Simulation summary

With r²SCAN, we obtain for CaCoOS (Cmc2_1) a magnetic moment of 0.00 μB/formula unit.
Calculations on infinite-layer CaCoO2 (P4/mmm) with WC (remark: another spin order may be lower) yield a magnetic moment of 2.01 μB/formula unit.
Calculations on B2Se3 (Pnma) with r²SCAN+rVV10 yield a magnetic moment of 0.00 μB/formula unit.
With r²SCAN+rVV10, we obtain for KNiAlF6 (P312) (remark: the magnetic order is undecided) a magnetic moment of 2.00 μB/formula unit.
With r²SCAN, we obtain for CsGdCdSe3 (Cmcm) (remark: other calculations of this phase find no net moment) a magnetic moment of 7.00 μB/formula unit.
With r²SCAN+rVV10, we obtain for CaMn2Sb2 (P-3m1) a magnetic moment of 0.00 μB/formula unit.
Calculations on CuInVO5 (P2_1/c) with r²SCAN+U yield a magnetic moment of 0.00 μB/formula unit.
Calculations on Mn3FeGe4 (R3) with GGA-PBEsol yield a magnetic moment of 7.17 μB/formula unit.
With r²SCAN+rVV10, we obtain for MoVSSe3 (P3m1) (remark: another spin order may be lower) a magnetic moment of 0.92 μB/formula unit.
With r²SCAN, we obtain for CeGa2 (P6/mmm) a magnetic moment of 1.05 μB/formula unit.
With r²SCAN+rVV10, we obtain for ZrTiFeNiSb2 (R3m) a magnetic moment of 0.00 μB/formula unit.
With r²SCAN, we obtain for NaRuAs (P4/nmm) a magnetic moment of 0.00 μB/formula unit.
Calculations on Fe2AuAs (P4/mmm) with r²SCAN+rVV10 yield a magnetic moment of 0.00 μB/formula unit.
With r²SCAN, we obtain for SrCuF4 (I4/mcm) a magnetic moment of 0.00 μB/formula unit.
With r²SCAN, we obtain for YPaTc2 (Fm-3m) a magnetic moment of 0.00 μB/formula unit.
With GGA-PBE, we obtain for ZrV3O8 (P-4m2) (remark: another spin order may be lower) a magnetic moment of 3.00 μB/formula unit.
With GGA-PBE, we obtain for Lu3HfIr4 (Im-3m) a magnetic moment of 0.00 μB/formula unit.
With r²SCAN, we obtain for Cs3Fe4(PO4)4 (P1) (remark: the magnetic order is undecided) a magnetic moment of 0.15 μB/formula unit.
With r²SCAN, we obtain for KNbWO6 (Cm) a magnetic moment of 0.00 μB/formula unit.
With HSE, we obtain for BePtO3 (R-3c) a magnetic moment of 0.00 μB/formula unit.
Calculations on Li2Cu2PoO6 (C2/m) with r²SCAN yield a magnetic moment of 0.00 μB/formula unit.
With r²SCAN, we obtain for Zr2Nb3Si4 (P21/c) a magnetic moment of 0.00 μB/formula unit.
With HSE, we obtain for Co2PtNi3Al6 (P2/m) (remark: another spin order may be lower) a magnetic moment of 2.81 μB/formula unit.
With rev-vdW-DF2, we obtain for Bi2Nb3Te5 (I-43m) a magnetic moment of 0.00 μB/formula unit.
With r²SCAN, we obtain for TiMoRe2 (I4/mmm) a magnetic moment of 0.00 μB/formula unit.
Calculations on MoTeO5 (Ima2) with r²SCAN+rVV10 yield a magnetic moment of 0.00 μB/formula unit.
With r²SCAN, we obtain for CoTi (Pm-3m) (remark: doubtful) a magnetic moment of 0.87 μB/formula unit.
With r²SCAN0, we obtain for AuBe5-type ZrNi5 (F-43m) (remark: in its own antiferromagnetic order) a magnetic moment of 0.00 μB/formula unit.
With r²SCAN+U, we obtain for Bi6FeNb3O18 (P1) a magnetic moment of 0.00 μB/formula unit.
Calculations on SrLaPt6P2 (P-4m2) with r²SCAN yield a magnetic moment of 0.00 μB/formula unit.
With r²SCAN+rVV10, we obtain for SnGeSe2 (P2_1/c) a magnetic moment of 0.00 μB/formula unit.
With r²SCAN+U, we obtain for Sr2YMn2FeO9 (P21/c) (remark: the magnetic order is undecided) a magnetic moment of 0.00 μB/formula unit.